Computed values

r²SCAN, for the best-conducting or the mean polarisation gives TaWS4 (space group P-6m2, no. 187) a photon energy at which transitions between bands give an ε2 of 1 for the best-conducting or the mean polarisation of 0.97 eV and an energy of the lowest plasmon for the best-conducting or the mean polarisation of 0.74 eV.
r²SCAN, for the best-conducting or the mean polarisation gives HgSnS (space group P2_1/m, no. 11) a photon energy at which transitions between bands give an ε2 of 1 for the best-conducting or the mean polarisation of 0.34 eV.